Computed values

| Compound | Symmetry | Theory | Result |
|---|---|---|---|
| CrMoCl₆ | P-31m, #162 | r2SCAN+U+rVV10 | volume of the conventional unit cell (Z = 1) 196.4 Å³ |
| In₄GaAs₂Sb₃ | R3m, #160 | r²SCAN | volume of the conventional unit cell (hexagonal axes) 937.3 Å³; number of formula units Z 3; volume per atom 31.24 Å³ |
| Pa₃Pt₃Bi₄ | I-43d, #220 | r²SCAN | volume of the conventional unit cell (Z = 4) 995.6 Å³ |
| Ruddlesden–Popper Li₂SrTa₂O₇ | I4/mmm, #139 | r²SCAN | volume of the conventional unit cell 283.3 Å³; number of formula units Z 2 |